Within r²SCAN, LiAg2Ge [Fm-3m] is found to have a cell volume (Z = 4) of 258.6 Å³.

Within HSE06, Pb2PtSeS2 [C2/c] is found to have a cell volume V (Z = 4) of 575.1 Å³.

Within LDA, ScGe2 [Cmcm] is found to have a conventional cell volume (12 atoms) of 207.0 Å³.

Au3W [Pmmn] was studied in AM05, where its cell volume equals 130.9 Å³, its number of atoms in the cell equals 8 and its volume per atom equals 16.36 Å³.

BeLiN [I4/mcm] was studied in r²SCAN, where its volume of the conventional unit cell equals 254.4 Å³ and its number of formula units Z equals 8.

Within r²SCAN+rVV10, Li2ZnI4 [Pnma] is found to have a volume of the conventional unit cell of 868.6 Å³ and a number of atoms in the cell of 28.

Within PBE+D3, Sn3Zr5 [P63/mcm] is found to have a unit cell volume (Z = 2) of 353.8 Å³.

Within MACE-MPA-0 (machine-learned potential), CuAu2SbSe4 [I-42m] is found to have a unit cell volume of 423.3 Å³ and a number of atoms in the cell of 16.

Cu2Li [I4/mmm] was studied in r²SCAN, where its volume of the unit cell (Z = 2) equals 72.84 Å³.

Within PBE, Cd2HgS3 [P3m1] is found to have a unit cell volume of 158.4 Å³ and a number of formula units Z of 1.

Within HSE06, CaC2-II [C2/c] is found to have a unit cell volume of 194.4 Å³, a number of atoms in the cell of 12 and a volume per atom of 16.20 Å³.

Within r²SCAN+D3(BJ), COS [R3m] is found to have a conventional cell volume (hexagonal axes) of 187.4 Å³ and a number of formula units Z of 3.